Simulation summary

## murdochite-type Ni6MnO8 (space group Fm-3m), start: r²SCAN+U
spin-polarised G0W0@r2SCAN+U (with PBEsol+U's spin-orbit coupling added) results
bandgap from single-shot GW on top of r²SCAN+U with SOC: 3.43 eV
CBM spin splitting (G0W0+SOC, r²SCAN+U starting point): 0.63 eV
separation between the conduction band edge and the lowest unoccupied d state (G0W0+SOC, r2SCAN+U starting point): 0.00 eV